| Crystal | Space group | System | Method | Remark | Result |
|---|---|---|---|---|---|
| La2MgWO6 | No. 2 | - | r2SCAN+U | - | elastic constant (C24) -10.2 GPa; elastic constant (C25) -9.4 GPa; elastic constant (C26) -5.9 GPa; elastic constant (C34) -29.2 GPa; elastic constant (C35) -12.7 GPa; elastic constant (C36) 2.2 GPa |
| CsLu7S11 | No. 64 | based on the r²SCAN-rVV10 crystal structure | LC-ωPBE | - | calculated band gap 7.56 eV |
| Mg5CuGa4 | No. 123 | - | DFT-r2SCAN | - | field gradient Vzz (Cu) 1.27 ×10²¹ V/m²; field gradient's asymmetry (Cu) 0.00; quadrupole coupling size (Cu) 6.78 MHz; highest NQR line (Cu) 3.39 MHz |
| Fe3PdAs8 | No. 10 | - | DFT-r2SCAN | - | largest atomic moment 1.57 μB; magnetisation 0.01 T; size of the spin polarisation at Fermi level 47 % |
| Li2ZnGeS2Se2 | No. 5 | - | PET-OMAD-S (machine-learned potential) | - | lowest optical phonon at the zone centre (negative if imaginary) 79.73 cm⁻¹ |
| GeSe | R-3m | at 600 K | r2SCAN+rVV10 | - | lattice thermal conductivity (a) 3.7 W/(m K); lattice thermal conductivity (b) 3.7 W/(m K); lattice thermal conductivity (c) 0.55 W/(m K) |
| YZnIn | No. 187 | - | DFT-r2SCAN | - | field gradient Vzz (In) 11.8 ×10²¹ V/m²; field gradient's asymmetry (In) 0.00; quadrupole coupling size (In) 221 MHz; highest NQR line (In) 36.9 MHz |
| CaPt4Ag | No. 216 | neutral Ag on the Pt site, 24-atom cell, μi = μi(pure element) | BLYP | doubtful: it includes the strain energy of another functional's geometry | formation energy 0.99 eV |
| C5H6N2S | C2/c | - | r2SCAN+rVV10 | - | hole mass (along b) 6.4 m_e; hole mass (along [10−1]) 7.8 m_e; hole mass (at 28° from [101]) 11 m_e |
| CaPuO4 | No. 166 | - | DFT-r2SCAN | - | volume 12.6 Å³ per atom |
| BaZn2O3 | No. 71 | T = 300 K | DFT-r2SCAN | - | lattice thermal conductivity 4.1 W/(m K); isotopically pure lattice thermal conductivity 4.1 W/(m K); lattice thermal conductivity in 100 nm grains 3.0 W/(m K); lattice thermal diffusivity 1.5 mm²/s; isochoric heat capacity 2.69 MJ/(m³ K); heat capacity weighted anharmonic linewidth percent of frequency 4.8 |
| rhombohedral perovskite BiAlO3 | - | H interstitial | DFT-HSE06 | - | transition level above valence band (+1/-1) 3.81 eV; transition level below conduction band (+1/-1) 0.33 eV |